First-principles data

strontium cadmium phosphide Sr2CdP2 (Cmc2_1) by r2SCAN+rVV10 → electron effective mass along c 0.19 m_e, effective mass of electrons along the crystallographic b axis 0.21 m_e, effective mass of electrons along the crystallographic a axis 0.26 m_e
ordered In0.125Al0.875N (Cm) by DFT (r2SCAN) → effective mass of electrons at an angle of 11° to the normal of the (100) plane 0.29 m_e, effective mass of electrons along the crystallographic b axis 0.31 m_e, effective mass mn* for electrons 11° away from the c axis 0.31 m_e
NiGeS3 (C2/m) by r2SCAN+rVV10 → effective mass of electrons along the crystallographic b axis 0.44 m_e, electron effective mass at 7° from c* 0.60 m_e, electron mass 7° off the a-axis 2.8 m_e
Cs3LaAc2O6 (C2/m) by DFT (r2SCAN) → effective mass of electrons along the crystallographic b axis 0.50 m_e, electron mass 2° off the a-axis 0.51 m_e, electron effective mass at 2° from c* 0.70 m_e
hexagonal antiperovskite Ba3SbN (P6_3/mmc) by r2SCAN+rVV10 → ab-plane effective electron mass 0.31 m_e, electron effective mass along c 1.4 m_e
hafnium tin sulfide Hf3Sn2S8 (C2/m) by DFT (r2SCAN) → effective mass of electrons along the crystallographic b axis 0.35 m_e, electron mass 5° off the a-axis 0.51 m_e, electron effective mass at 5° from c* 2.6 m_e
C20H20CoN2O8 (P-1) by r2SCAN+rVV10 → electron mass 9° off the a-axis 1.8 m_e, electron mass 7° off the [111] direction 3.7 m_e
ordered Cs0.5K0.5NaS (P4mm) by r2SCAN+rVV10 → ab-plane effective electron mass 0.32 m_e, electron effective mass along c 0.33 m_e
Na2CdTiO4 (I-4) by DFT (r2SCAN) → ab-plane effective electron mass 0.67 m_e, electron effective mass along c 0.64 m_e
barium aluminum phosphide Ba3Al3P5 (R-3c) by r2SCAN+rVV10 → ab-plane effective electron mass 2.5 m_e, electron effective mass along c 1.6 m_e
CaSiN2 (P2_1/c) by DFT (r2SCAN) → effective mass of electrons at an angle of 3° to the normal of the (100) plane 0.91 m_e, effective mass mn* for electrons 3° away from the c axis 1.1 m_e, effective mass of electrons along the crystallographic b axis 1.3 m_e
C28H24Cu2N6O12 (P-1) by r2SCAN+rVV10 → electron effective mass along c 43 m_e
NaSr3TaS6 (R-3c) by DFT (r2SCAN) → ab-plane effective electron mass 0.93 m_e, electron effective mass along c 0.79 m_e
SrCaZnSbP (Cmc2_1) by r2SCAN+rVV10 → electron effective mass along c 0.45 m_e, effective mass of electrons along the crystallographic a axis 0.49 m_e, effective mass of electrons along the crystallographic b axis 1.7 m_e
β-LiErO2 by DFT (r2SCAN) → electron mass 7° off the [10−1] direction 0.38 m_e, effective mass of electrons along the crystallographic b axis 0.53 m_e, electron mass 8° off the [101] direction 0.54 m_e
ordered Hg0.5Zn0.5S (Pnma) by r2SCAN+rVV10 → effective mass of electrons along the crystallographic a axis 0.17 m_e, effective mass of electrons along the crystallographic b axis 0.17 m_e, electron effective mass along c 0.29 m_e
zeolite SSZ-24 (SiO2) (P6/mcc) by DFT (r2SCAN) → ab-plane effective electron mass 0.71 m_e, electron effective mass along c 0.59 m_e [experiment: SiO2 (amorphous): electron mass 0.5 m_e (film, tunnelling effective mass, thermally grown thin oxide, Fowler-Nordheim tunnelling)]
gadolinium manganese gallium sulfide Gd3MnGaS7 (P6_3) by DFT (r2SCAN) → ab-plane effective electron mass 49 m_e, electron effective mass along c 1.7 m_e
ordered Ba3As0.5P1.5 (R3) by r2SCAN+rVV10 → ab-plane effective electron mass 0.37 m_e, electron effective mass along c 0.23 m_e
C12H12BN8Tl (P-1) by r2SCAN+rVV10 → electron effective mass at 20° from c* 3.1 m_e, electron mass 21° off the a-axis 5.6 m_e, conduction-band effective mass 7° off the ac-plane normal 8.7 m_e
AuBr2 (P-1) by r2SCAN+rVV10 → electron mass 14° off the [01−1] direction 0.72 m_e, electron mass 15° off the [011] direction 1.4 m_e, effective mass of electrons at an angle of 13° to the normal of the (100) plane 3.4 m_e
rhombohedral C60 polymer (C) (R-3m) by r2SCAN+rVV10 → ab-plane effective electron mass 1.2 m_e, electron effective mass along c 4.5 m_e [experiment: C (bilayer graphene): electron mass 0.035 m_e (in the basal plane, cyclotron effective mass, gated bilayer on oxidised silicon, carrier density 1.5e11 to 5e12 per cm2, Shubnikov-de Haas temperature dependence); C (diamond, Fd-3m): electron mass 0.386 m_e (single crystal, conductivity, time-resolved cyclotron resonance)]
thallium magnesium chromium fluoride TlMgCrF6 (Ima2) by r2SCAN+U → electron effective mass along c 0.90 m_e
lanthanum zinc arsenide LaZn3As3 (Ama2) by DFT (r2SCAN) → effective mass of electrons along the crystallographic b axis 0.37 m_e, electron effective mass along c 0.57 m_e, effective mass of electrons along the crystallographic a axis 0.75 m_e